DFT results

* CaYSc (space group C2/m, #12): r²SCAN magnetic moment per formula unit 0.00 μB